Calculations on an Al-site vacancy in orthorhombic Ga3Al2P3S3 (space group Pmm2) (defect formation energy minimized over growth conditions) with r2SCAN with HSE06 band edges yield an E_form (EF at midgap) of 2.58 eV.

With r2SCAN+rVV10 with HSE06 band edges, we obtain for a H-site vacancy in monoclinic C7H10N2 (space group P21/c) (position 4e, fractional coordinates 0.4, 0.13, 0.51, with the crystal's decomposition phases as atomic reservoirs) (remark: further charges may be stable) an E_form (EF at midgap) of 1.08 eV.

With r2SCAN with HSE06 band edges, we obtain for N incorporated on the O sublattice in monoclinic Na2Ga2GeO6 (space group C2/m) (4i site, fractional coordinates 0.25, 0, 0.31, growth regime where this defect forms most readily) an E_form (EF at midgap) of 3.00 eV.

With r2SCAN+rVV10 with HSE06 band edges, we obtain for an Al-site vacancy in rhombohedral CdAl4Sb4S (space group R3m) (3a site (0, 0, 0.79), most favorable growth conditions for the defect) an E_form (EF at midgap) of 2.35 eV.